Simulation summary

| Crystal | Symmetry | System | Functional | Remark | Result |
|---|---|---|---|---|---|
| SeTe2Zn3 | Cc | Se monovacancy, in the growth environment that most promotes this defect | r²SCAN+rVV10 with HSE06 band edges | - | formation energy with Fermi level at valence band top (charge +2) 0.67 eV; formation energy with Fermi level at valence band top (charge +1) 1.96 eV; formation energy with Fermi level at valence band top (charge 0) 2.33 eV; formation energy with Fermi level at valence band top (charge -1) 4.00 eV; formation energy with Fermi level at valence band top (charge -2) 5.44 eV; formation energy with Fermi level at valence band top (charge -3) 8.15 eV |
| I3La3N | P21/m | - | r²SCAN+rVV10 | - | energy of formation -1.58 eV/atom |
| amorphous Ge36Si14Se50 | - | - | r²SCAN+rVV10 | a learned potential made the glass; its conductivities tend to be high | Cahill-Pohl minimum thermal conductivity at 300 K 0.37 W/(m K); Cahill-Pohl minimum thermal conductivity at high temperature 0.38 W/(m K); longitudinal speed of sound 2.87 km/s; transverse speed of sound 1.61 km/s |
| Pb2MgSnTe4 | R3m | +1% biaxial strain in the (11-20) plane | DFT-PBEsol | - | volume 31.4 Å³/atom |
| Y2AlGe2Si | Pnma | - | DFT-r2SCAN | - | volume 20.8 Å³/atom |
| C3MnN3Rb | Fm-3m | - | DFT-PBEsol | - | energy of formation -0.17 eV/atom |
| ordered Ni3Sb0.5As0.5 | Cmmm | - | DFT-PBEsol | - | lowest optical phonon at the zone centre (negative if imaginary) -64.68 cm⁻¹ |
| F9O3V4 | P1 | - | DFT-HSE06 | - | calculated least direct gap 2.31 eV |
| Ce2NdS6Tl3 | C2/m | - | r²SCAN+rVV10 | 4f levels left out | energy above hull 0.0 meV/atom; density 6.09 g/cm³; net moment without the 4f moments of Nd 2 μB per formula unit |
| InNSc2 | P63/mmc | Be interstitial | DFT-r2SCAN | - | binding energy of one added Be atom -1.23 eV; volume that one added Be atom takes up 5.9 Å³; change of the cell's net moment with one Be atom added 0.00 μB |
| CuO2Zn | Pna21 | - | a test of r²SCAN+U's magnetic order (no splitting calculated) | not an altermagnet | mean altermagnetic splitting in HSE06 0.000 eV |
| AgIn4Ni | P4/mmm | - | DFT-PBEsol | without LO-TO splitting | top optical phonon 190 cm-1 |
| Cu6GaO8Br | Fm-3m | - | DFT-r2SCAN | - | nearest neighbours (Cu–O) 1.89 Å; nearest neighbours (Ga–O) 2.16 Å; nearest neighbours (Cu–Br) 3.18 Å |
| cubic LaCd(110)/orthorhombic ScAlN2(110) [wurtzite (10-10)] | - | - | r²SCAN+rVV10 with HSE06 band edges | this method failed a lab check: a barrier's change between two metals on one substrate | electron barrier 1.42 eV; hole barrier 2.79 eV |
| Bi3ScSe6 | P21/m | (100) surface, ending in Bi over Se, from the bulk band edges | DFT-HSE06 | - | surface electron affinity 3.88 eV |
| BiO6RhRu | P42nm | - | DFT-r2SCAN | - | states at Fermi level with spin-orbit coupling 0.11 per eV per atom |